Calculated properties

Formula; Symmetry; System; Theory; Remark; Result
La3ScPt4; P4/mmm; -; r²SCAN; without LO-TO splitting; ω_max(Γ) 228 1/cm
CdSnS2; Amm2, #38; -; r2SCAN+rVV10; -; cell volume per atom 22.6 Å3/atom
PuAm4O10; I4/mmm; -; r²SCAN; -; "net magnetization 1.43 T; spin polarization P at the Fermi energy 100 %"
Pt5Si3; Pbam; (120) surface; r²SCAN; perhaps lowered by a distortion; surface energy σ 1.25 J m⁻²
Li8PdO6; R-3, #148; -; HSE06; -; "theoretical lowest direct bandgap 3.52 eV; theoretical E_gap with SO coupling 3.52 eV"
amorphous HfO2; -; interstitial H, mean over sites; HSE06; "this method failed its lab check; a learned potential made the glass"; "transition level (-/+) above Ev 3.73 eV; transition level (-/+) below Ec 1.91 eV"
SrPt6P2; Pa-3; -; r²SCAN; -; theoretical E_gap with SO coupling 0.00 eV
YFeRu; Imma, #74; double counting: fixed, bands: r2scan, kelvin: 600; r2SCAN+DMFT at 600 K with a fixed double counting, paramagnetic; -; DMFT gap in the paramagnetic phase 0.0 eV
ordered AgSe0.5S0.5; Cm, #8; -; r²SCAN; -; "EFG Vzz (Se) -14.2 ×10²¹ V/m²; Se-site field-gradient asymmetry parameter 0.48; EFG Vzz (S) -4.99 ×10²¹ V/m²; S-site field-gradient asymmetry parameter 0.47; S quadrupolar coupling constant CQ (absolute value) 8.38 MHz; highest pure quadrupole resonance frequency of sulfur 4.34 MHz"
AlGaN2(0001)/Pt3Sn interface; -; -; r2SCAN with HSE06 band edges; this method failed its lab check; "n-type Schottky barrier 2.13 eV; p-type Schottky barrier 2.06 eV"
Y3Mg3AuAl2; P-62m, #189; -; r²SCAN; -; density of states at the Fermi level with spin-orbit coupling 0.42 per eV per atom
AuAgBr5; C2/m; -1.6% biaxial strain in the (100) plane; vdW-DF-cx; -; DOS within ~0.2 eV of EF 0.398 states/eV per atom
TiMo2Mn; F-43m, #216; -; PBEsol; -; "lattice parameter a 6.076 angstrom; density ρ 8.725 g/cm³; average nearest-neighbor distance ⟨dNN⟩ 2.631 angstrom"
Bi2V2O7; Cc, #9; -; r2SCAN+U; -; net magnetization 0.18 μ_B/atom
Bi3S3Te2; I4/mmm, #139; -; rev-vdW-DF2; -; DOS within ~0.4 eV of EF 0.500 states/eV per atom
Sc3Zr3RhTe2; P-62m, #189; -; r²SCAN; -; "volume-normalized absorption cross section of a small nanosphere in water (400–700 nm) 17 μm²/μm³; volume-normalized absorption cross section of a small nanosphere in water (700–1350 nm) 5.4 μm²/μm³"
Hf2PdGe2; C2/m, #12; -; r²SCAN; -; "PDOS(EF) of hafnium 5d orbitals per eV per atom of Hf 0.77; PDOS(EF) of palladium 4d orbitals per eV per atom of Pd 0.21; PDOS(EF) of germanium 4s orbitals per eV per atom of Ge 0.010; PDOS(EF) of germanium 4p orbitals per eV per atom of Ge 0.15"
Ta2Rh5Ga; Pbam, #55; -; r²SCAN; -; cell volume per atom 14.5 Å3/atom
Ga3PAs2; Cmc21, #36; -; r2SCAN+SOC; doubtful: it includes the strain energy of another functional's geometry; formation energy per atom -0.46 eV/atom
ZrRhIrIn; I-4m2; -; r²SCAN; -; "Re(ε) at 633 nm 12; imaginary part of the relative permittivity at 633 nm 23"
Ca5Co2N6; C2/c; -; r²SCAN; -; "C44 48.9 GPa; C55 51.2 GPa; C66 50.7 GPa; C15 -7.0 GPa; C25 0.8 GPa; C35 -20.1 GPa"
Ba2EuPuO6; P21/c, #14; -; r2SCAN+U; -; "E above hull 0.0 meV atom⁻¹; density ρ 7.64 g/cm³"
Pt2SnS6; C2/m; Sn on S's site, site 4i at 0.32 0 0.42; r2SCAN+rVV10 with HSE06 band edges; further charges may be stable; no. of unpaired electrons for defect charge -1 1
Na2BiInTe4; P2/m; -; r2SCAN + SOC; -; "spin splitting of the valence band 0.00 meV; linear-in-k valence-band spin-splitting parameter 0.00 eV Å; conduction band spin-splitting energy 0.00 meV; spin-splitting coefficient α for conduction electrons 0.00 eV Å"